When monoclinic Ca₂SmTaO₆ (P2₁) is calculated with r²SCAN (remark: 4f moments left out), the magnetization M is 0.00 Bohr magnetons per atom.
We ran r²SCAN on triclinic Co₂Pd₂Pt₅ (P1̄) and found that its formation energy per atom is -0.07 eV per atom.
When the In₀.₃₁₂₅Ga₀.₆₈₇₅As₀.₅₆₂₅P₀.₄₃₇₅/In₀.₂₅Al₀.₅₆₂₅Ga₀.₁₈₇₅P heterojunction, coherently strained to (001)-oriented GaAs is calculated with HSE06 + SOC, the electron barrier from In₀.₃₁₂₅Ga₀.₆₈₇₅As₀.₅₆₂₅P₀.₄₃₇₅ into In₀.₂₅Al₀.₅₆₂₅Ga₀.₁₈₇₅P is 0.039 eV, the hole barrier from In₀.₃₁₂₅Ga₀.₆₈₇₅As₀.₅₆₂₅P₀.₄₃₇₅ into In₀.₂₅Al₀.₅₆₂₅Ga₀.₁₈₇₅P is 0.592 eV, the calculated Eg(In₀.₃₁₂₅Ga₀.₆₈₇₅As₀.₅₆₂₅P₀.₄₃₇₅) is 1.385 eV and the calculated Eg(In₀.₂₅Al₀.₅₆₂₅Ga₀.₁₈₇₅P) is 2.016 eV.
We ran r²SCAN on SnTa on an a-HfSiO₄ substrate (remark: a learned potential made the glass) and found that its work function of the separated electrode is 4.44 eV and its work of separation W_sep without relaxation is 0.261 J/m².
When rhombohedral ordered In₀.₂Ga₀.₆Al₀.₂N (R3m) (+1.6% equibiaxial strain in (0001), other strain components zero) is calculated with r²SCAN, the lowest optical-branch frequency at the BZ center (negative for an imaginary mode) is 70.77 1/cm.
When the N_O defect in tetragonal ordered PbZr₀.₂₅Ti₀.₇₅O₃ (I4mm) (crystallographic site 8d, x/a = 0.25, y/b = 0, z/c = 0.82) is calculated with r2SCAN with HSE06 band edges, the zero-phonon line (ZPL) for electron capture at q = 0 is 2.60 eV, the lattice relaxation energy for electron capture by the 0 charge state is 0.99 eV, the average phonon energy for electron capture in charge state 0 is 54 meV, the HR factor S, lower limit (e⁻ capture, charge state 0) is 18.2, the classical barrier height Eb for radiationless electron capture at defect charge 0 is 0.66 eV and the emission maximum assuming radiative electron capture by a center of charge 0 is 1.61 eV.
When rhombohedral TlPbZrNbO₆ (R3m) is calculated with HSE06, the formation energy per atom is -2.33 eV per atom.
When hexagonal SiN₂O₇ (P6₃/m) is calculated with PBEsol, the volume is 9.7 Å3/atom.